{"compound": "MgPt2Zn2Ga2", "space_group": "R-3m, rhombohedral", "method": "PBEsol", "volume of the unit cell (hexagonal axes, 21 atoms) [Å³]": 329.5}
{"compound": "Pb2Sn2S3Te", "space_group": "Amm2, orthorhombic", "method": "rVV10", "cell volume V [Å³]": 451.0, "number of formula units Z": 2}
{"compound": "NiMn2Se4", "space_group": "Fd-3m", "method": "SevenNet-0 (machine-learned potential)", "volume of the conventional unit cell [Å³]": 1008, "number of atoms in the cell": 56}
{"compound": "In4Al3As4P3", "space_group": "R3m, rhombohedral", "method": "PBEsol", "volume of the conventional unit cell (hexagonal axes) [Å³]": 1038, "number of formula units Z": 3}
{"compound": "Zr2Ir5Ga", "space_group": "Pbam, orthorhombic", "method": "r2SCAN", "unit-cell volume [Å³]": 249.3, "number of formula units Z": 2, "volume per atom [Å³]": 15.58}
{"compound": "ZrTiNi2Ge2", "space_group": "R3m, rhombohedral", "method": "r2SCAN", "unit cell volume (hexagonal axes) [Å³]": 284.1, "number of atoms in the cell": 18}
{"compound": "Sn3VS2Se6", "space_group": "P3m1", "method": "rev-vdW-DF2", "volume of the unit cell (Z = 1) [Å³]": 287.2, "volume per atom [Å³]": 23.93}
{"compound": "WMo", "space_group": "P4/nmm, tetragonal", "method": "PBEsol", "unit-cell volume [Å³]": 62.05, "number of formula units Z": 2, "volume per atom [Å³]": 15.51}